TiVTe4 in P2/m, 2D form, thickness of 2 layers by PBE+D3(BJ) → energy of cleavage 0.67 J/m²